Computed values

barium scandium oxide (Ba₃Sc₂O₆) (space group I4/mmm) / r²SCAN / magnetic moment 0.00 μB per formula unit
SrRhF6 (space group R-3) / r²SCAN / magnetic moment 1.00 μB per formula unit
RhCo2Cu2Al (space group Imm2) / vdW-DF (remark: another spin order may be lower) / total spin moment per formula unit 3.02 μB
EuSiSb₂ (space group P3m1) / GGA-PBE (remark: another spin order may be lower) / total spin moment 7.80 μB per formula unit
DyCuIn (space group P-62m) / r²SCAN (remark: 4f moments left out) / total spin moment 0.00 μB per formula unit
Rb2MnNiF6 (space group R3m) / r²SCAN (remark: another spin order may be lower) / total spin moment 2.01 μB/formula unit
Gd-Pd-Cd-Sn compound Gd₃Pd₃CdSn₂ (space group Amm2) / HSE (remark: another spin order may be lower) / net moment per formula unit 22.15 μB
Cs₂SbCl₆ (space group Fm-3m) / GGA-PBE / total magnetic moment 0.00 μB/formula unit